{"compound": "WCrMn2Fe2Al2", "space_group": "P-4m2", "method": "r2SCAN", "Fe 3d orbital occupancy per atom": 6.7, "iron 3d band centre (filled states only, Fermi level at zero) [eV]": -2.95, "Al 3p orbital occupancy per atom": 2.7, "aluminum 3p band centre (filled states only, Fermi level at zero) [eV]": -3.62}
{"compound": "Dy2OS2", "space_group": "P2_1/c", "system": "O-site vacancy (V_{O}), at the defect's most favorable μ limit", "method": "r2SCAN with HSE06 band edges", "remark": "further charges may be stable", "formation energy with the Fermi level at midgap [eV]": 0.71}